Computed values

AM05 run on CsO2Cl (Cmcm) finished: conventional cell volume = 392.8 Å³, number of formula units Z = 4
r2SCAN meta-GGA run on Ca8IrPd2 intermetallic (Cm) finished: unit cell volume (22 atoms) = 670.1 Å³
r2SCAN+rVV10 run on RaCuCmSe3 (Cmcm) finished: volume of the conventional unit cell = 649.9 Å³, number of atoms in the cell = 24
DFT-LDA run on GaN (gallium nitride) (P63/mmc) finished: unit cell volume = 38.19 Å³, number of formula units Z = 2, volume per atom = 9.548 Å³
DFT (PBEsol) run on ZnMn2CrO6 (zinc manganese chromium oxide) (R3) finished: volume of the conventional unit cell (hexagonal axes) = 286.1 Å³, number of atoms in the cell = 30
Stillinger-Weber (force field) run on Hg4S3Te (I-42m) finished: unit-cell volume = 865.3 Å³, number of atoms in the cell = 32
rev-vdW-DF2 run on SnI2 (tin iodide) (R-3m) finished: volume of the unit cell (hexagonal axes, 9 atoms) = 369.5 Å³
r2SCAN+rVV10 run on HgCd3Te4 (mercury cadmium telluride) (I-42m) finished: unit cell volume (16 atoms) = 554.1 Å³